Compound	Space group	Method	Calculated minimum direct band gap [eV]
C6H5I2N	P2_12_12_1	PBEsol+D3	2.864